crystal & symmetry & functional & result \\
\hline
tetragonal InPbTe$_{2}$ & P4/mmm & mBEEF & unit-cell volume 129.7 Å³; number of formula units Z 1; volume per atom 32.43 Å³ \\
tetragonal CuIn$_{2}$AsSe$_{2}$ & I$\bar{4}$m2 & r2SCAN+rVV10 & unit-cell volume (Z = 2) 306.2 Å³ \\
rhombohedral ZnIn$_{2}$S$_{4}$ & - & r2SCAN+rVV10 & unit-cell volume (hexagonal axes) 476.9 Å³; number of formula units Z 3; volume per atom 22.71 Å³ \\
wurtzite InAs & P63mc & DFT-PBE & unit-cell volume (Z = 2) 118.6 Å³ \\
trigonal Sr$_{2}$RuC$_{18}$H$_{18}$Cl$_{6}$ & P$\bar{3}$ & r2SCAN+rVV10 & unit-cell volume (45 atoms) 509.4 Å³; volume per atom 11.32 Å³ \\
orthorhombic Cd$_{4}$ZnS$_{2}$Se$_{3}$ & Imm2 & DFT-PBEsol & unit-cell volume 506.9 Å³; number of formula units Z 2 \\
tetragonal Cr$_{12}$FeRu$_{2}$ & I4/m & DFT-PBEsol & unit-cell volume (Z = 2) 342.8 Å³; volume per atom 11.43 Å³ \\
tetragonal Y$_{3}$Ru$_{2}$Hg & P4/mmm & DFT-r2SCAN & unit-cell volume 129.2 Å³; number of formula units Z 1 \\
orthorhombic V$_{2}$AlO$_{4}$ & Imma & SevenNet-0 (machine-learned potential) & unit-cell volume (28 atoms) 303.8 Å³ \\
trigonal Y$_{6}$MnSi$_{2}$S$_{14}$ & P3 & DFT-r2SCAN & unit-cell volume 478.2 Å³; number of atoms in the cell 23 \\
Ga8Se9 & P3m1 & r2SCAN+rVV10 & unit-cell volume (Z = 1) 413.1 Å³ \\
Tm5Pt2 & C2/c & r2SCAN+rVV10 & unit-cell volume 700.8 Å³; number of atoms in the cell 28 \\
trigonal PrIF$_{2}$ & P$\bar{3}$m1 & r2SCAN+rVV10 & unit-cell volume 95.16 Å³; number of formula units Z 1 \\
tetragonal CaSb$_{3}$O$_{4}$Br$_{3}$ & I4mm & r2SCAN+rVV10 & unit-cell volume 420.2 Å³; number of atoms in the cell 22; volume per atom 19.10 Å³ \\
RbCuF6 & R-3m & DFT-PBEsol & unit-cell volume (hexagonal axes) 364.3 Å³; number of atoms in the cell 24 \\
W2MoO9 & Cmmm & PET-OMat-S (machine-learned potential) & unit-cell volume (24 atoms) 371.9 Å³ \\
trigonal Li$_{3}$LaAs$_{2}$ & P$\bar{3}$m1 & DFT-r2SCAN & unit-cell volume 115.6 Å³; number of atoms in the cell 6 \\
trigonal Ce$_{2}$O$_{2}$Se & P$\bar{3}$m1 & SOGGA & unit-cell volume 91.59 Å³; number of atoms in the cell 5 \\
orthorhombic NaHgVO$_{4}$ & Cmcm & PBE+U & unit-cell volume 430.1 Å³; number of atoms in the cell 28; volume per atom 15.36 Å³ \\
Ti2MoIr2CoAl2 & P-4m2 & DFT-PBEsol & unit-cell volume 110.4 Å³; number of atoms in the cell 8; volume per atom 13.79 Å³ \\
CrB-type VB & Cmcm & DFT-r2SCAN & unit-cell volume 71.76 Å³; number of atoms in the cell 8 \\
orthorhombic Zn$_{3}$Ti$_{2}$N$_{4}$ & Pmc2$_{1}$ & DFT-r2SCAN & unit-cell volume (Z = 8) 888.5 Å³ \\
LaYSe4 & C2/m & DFT-HSE06 & unit-cell volume (Z = 4) 681.9 Å³ \\
tetragonal Fe$_{5}$Co$_{2}$Ni$_{3}$ & P4/mmm & EAM (force field) & unit-cell volume 113.6 Å³; number of formula units Z 1 \\
Pt3PdSi4 & Pm & DFT-PBE & unit-cell volume 123.3 Å³; number of atoms in the cell 8 \\
AlB2-type ErSi$_{2}$ & - & AM05 & unit-cell volume (Z = 1) 53.91 Å³ \\
rhombohedral In$_{3}$Ga$_{3}$PAs$_{5}$ & R3 & DFT-PBEsol & unit-cell volume (hexagonal axes, Z = 3) 897.9 Å³ \\
cubic LiPt$_{2}$ & Fd$\bar{3}$m & DFT-r2SCAN & unit-cell volume 401.5 Å³; number of atoms in the cell 24 \\
orthorhombic Pb$_{3}$SSe$_{2}$ & Immm & DFT-PBE & unit-cell volume 348.8 Å³; number of atoms in the cell 12; volume per atom 29.07 Å³ \\
orthorhombic Hf$_{5}$C$_{4}$O & Immm & GAM & unit-cell volume (Z = 2) 246.1 Å³; volume per atom 12.31 Å³ \\
monoclinic Pb$_{2}$CdSnSe$_{4}$ & P2/m & DFT-PBEsol & unit-cell volume 210.4 Å³; number of formula units Z 1; volume per atom 26.30 Å³ \\
hexagonal TaAu$_{2}$Al & P6$_{3}$/mmc & DFT-r2SCAN & unit-cell volume (8 atoms) 140.0 Å³ \\